Calculated properties

[r²SCAN] tellurium (Te) in P3₁21, at 1 GPa: lowest optical phonon frequency at Γ (imaginary shown as negative) = 88.34 cm⁻¹, mean linear thermal expansivity at 300 K = 19.33 ×10⁻⁶ K⁻¹, in-plane (⊥ c) coefficient of linear thermal expansion at 300 K = 29.55 ×10⁻⁶ K⁻¹, heat-capacity-weighted average of the mode Grüneisen parameters at 300 K = 1.066, isobaric heat capacity C_p at T = 300 K = 24.96 J/(mol K), S(298.15 K) = 49.12 J/(mol K) [measured: Te (P3121) at ambient pressure: linear thermal expansion coefficient 16.75 10⁻⁶/K (313 K), Grüneisen parameter 1.28 (298 K); Te (hexagonal, P3121) at ambient pressure: heat capacity 25.1 J/(mol K) (298 K), standard entropy 11.88 cal/(mol K); Te (trigonal, P3121) at ambient pressure: linear thermal expansion coefficient 28.4 10⁻⁶/K (in the basal plane, 260 K)]
[r²SCAN+rVV10] HfBi₂ in I4/mcm: ΔE_hull = 0.0 meV atom⁻¹, cohesive energy of the solid = 4.14 eV atom⁻¹, DOS(E_F) = 0.25 per eV per atom, unrenormalised electronic heat capacity coefficient = 1.80 mJ/(mol K²), crystallographic density D_x = 12.76 g/cc, formation energy per atom including spin-orbit coupling = -0.175 eV atom⁻¹
[r²SCAN, harmonic, at constant volume] trizinc divanadate (Zn3V2O8) in Cmce: lattice specific heat at 298 K in the harmonic approximation (r2SCAN) = 244 J/(mol K)
[r²SCAN+rVV10] zirconium pentatelluride (ZrTe5) in Cmcm: heat capacity at 50 K and constant volume = 75.0 J/(mol K), heat capacity at 100 K and constant volume = 118.8 J/(mol K), heat capacity at 200 K and constant volume = 140.4 J/(mol K), heat capacity at 298 K and constant volume = 145.2 J/(mol K), heat capacity at 600 K and constant volume = 148.8 J/(mol K), heat capacity at 1000 K and constant volume = 149.4 J/(mol K)
[r²SCAN] calcium thiosilicate (Ca2SiS4) in Pnma: vibrational entropy S_vib at T = 50 K = 15.4 J/(mol K), vibrational entropy S_vib at T = 100 K = 55.3 J/(mol K), vibrational entropy S_vib at T = 200 K = 131.6 J/(mol K), vibrational entropy S_vib at T = 298 K = 189.0 J/(mol K), vibrational entropy S_vib at T = 600 K = 301.7 J/(mol K), vibrational entropy S_vib at T = 1000 K = 389.2 J/(mol K)
[PBEsol+DMFT] TaTiVN3 in P-6: electronic specific heat coefficient = 4.794 mJ/(mol K²)
[r²SCAN+rVV10] ZrSe2S in P21/m: heat capacity at 50 K and constant volume = 26.8 J/(mol K), heat capacity at 100 K and constant volume = 59.6 J/(mol K), heat capacity at 200 K and constant volume = 84.8 J/(mol K), heat capacity at 298 K and constant volume = 92.4 J/(mol K), heat capacity at 600 K and constant volume = 97.6 J/(mol K), heat capacity at 1000 K and constant volume = 99.2 J/(mol K)
[PBEsol+DMFT] Co₂Cu₂Al(10-11) in R-3m, 8.8 Å film: electronic specific heat coefficient = 34.830 mJ/(mol K²)
[a learned potential, harmonic, at constant volume, without any electrons' part, on a structure that the potential relaxed and DFT didn't] YRu₃B₂ in P6/mmm, element: Y: harmonic vibrational heat capacity at T = 298 K using a machine-learning force field (MLFF) = 126.0 J/(mol K)
[r²SCAN] dihafnium silicide (Hf2Si) in I4/mcm: ΔE_hull = 0.0 meV atom⁻¹, cohesive energy of the solid = 6.59 eV atom⁻¹, DOS(E_F) = 0.38 per eV per atom, unrenormalised electronic heat capacity coefficient = 2.70 mJ/(mol K²), crystallographic density D_x = 11.51 g/cc, formation energy per atom including spin-orbit coupling = -0.791 eV atom⁻¹ [measured: density 11.685 g/cm³ (X-ray), formation enthalpy -190 kJ/mol, or -0.65 eV/atom (298 K)]
[PBEsol+DMFT] Mo₂CrRuN₄(10-10) in P-3m1, 12.2 Å film: electronic specific heat coefficient = 27.008 mJ/(mol K²)
[r²SCAN] In3GaSn4 in P4/mmm: ΔE_hull = 138 meV atom⁻¹, cohesive energy of the solid = 2.75 eV atom⁻¹, DOS(E_F) = 0.46 per eV per atom, unrenormalised electronic heat capacity coefficient = 8.72 mJ/(mol K²), crystallographic density D_x = 7.16 g/cc, formation energy per atom including spin-orbit coupling = 0.141 eV atom⁻¹
[r²SCAN] Ti₅TaFe₄ in P4/mmm: ΔE_hull = 25 meV atom⁻¹, cohesive energy of the solid = 5.16 eV atom⁻¹, DOS(E_F) = 0.38 per eV per atom, unrenormalised electronic heat capacity coefficient = 8.9 mJ/(mol K²), crystallographic density D_x = 7.83 g/cc, formation energy per atom including spin-orbit coupling = -0.162 eV atom⁻¹
[r²SCAN] CaPdZn₂Ge in Imm2: ΔE_hull = 115 meV atom⁻¹, cohesive energy of the solid = 3.10 eV atom⁻¹, DOS(E_F) = 0.47 per eV per atom, unrenormalised electronic heat capacity coefficient = 5.60 mJ/(mol K²), crystallographic density D_x = 6.26 g/cc
[PET-OMAD-S (machine-learned potential)] HfWSi in Pnma: lowest optical phonon frequency at Γ (imaginary shown as negative) = 99.64 cm⁻¹, mean linear thermal expansivity at 300 K = 6.643 ×10⁻⁶ K⁻¹, heat-capacity-weighted average of the mode Grüneisen parameters at 300 K = 1.667, isobaric heat capacity C_p at T = 300 K = 67.98 J/(mol K), S(298.15 K) = 86.94 J/(mol K)
[r²SCAN] ZrMnRuRh in F-43m: ΔE_hull = 30 meV atom⁻¹, cohesive energy of the solid = 5.73 eV atom⁻¹, DOS(E_F) = 0.77 per eV per atom, unrenormalised electronic heat capacity coefficient = 7.24 mJ/(mol K²), crystallographic density D_x = 9.27 g/cc